DFT results

stibnite diantimony trisulfide (Pnma), V_S, 4c site (0.2, 0.25, 0.31) by r2SCAN+rVV10 with HSE06 band edges (remark: further charges may be stable) → (2+/0) transition level above the valence band 1.16 eV, (2+/0) transition level below the conduction band 0.67 eV